DFT results

Within GGA-PBEsol, CSi$_{3}$ (R3m, #160) is found to have a V/N of 14 Å^3/atom.